Calculated properties

## ScSr₃P₃ in No. 14, Sc self-interstitial (Scᵢ)
r2SCAN+rVV10 with HSE06 band edges results
remark: further charges may be stable
zero-phonon line (ZPL) for hole capture at q = +2: 1.27 eV
Franck–Condon relaxation energy on hole trapping by the +2 charge state: 0.22 eV
average vibrational quantum for hole capture by a center of charge +2: 35 meV
HR factor S, lower limit (h⁺ capture, charge state +2): 6.5
ΔE_b (classical, nonradiative hole capture, q = +2): 1.23 eV
PL band maximum ħω_max for radiative capture of a VBM hole in charge state +2: 1.05 eV

## 1T-stannic sulfide, Sn self-interstitial (Snᵢ)
HSE06 results
remark: further charges may be stable
zero-phonon transition energy for electron capture by the q = +3 defect: 1.68 eV
⟨ħω⟩ (e⁻ capture, initial q = +3): 32 meV

## PdGeSeS₂ in No. 12, antisite Pd on the Ge sublattice (Pd_Ge)
r2SCAN+rVV10 with HSE06 band edges results
zero-phonon transition energy for electron capture by the q = 0 defect: 1.04 eV
relaxation energy for electron capture in charge state 0: 0.20 eV
⟨ħω⟩ (e⁻ capture, initial q = 0): 27 meV
lower bound on the electron–phonon coupling strength (Huang–Rhys S) for electron capture at defect charge 0: 7.7
classical energy barrier to non-radiative electron capture by the defect in charge state 0: 0.85 eV
E_em (radiative e⁻ capture, initial charge 0): 0.83 eV

## cadmium oxyorthosilicate in No. 129, substitutional N on the O site (N_O), site 8i at 0.25 0.56 0.3
r2SCAN with HSE06 band edges results
zero-phonon line (ZPL) for hole capture at q = -1: 1.57 eV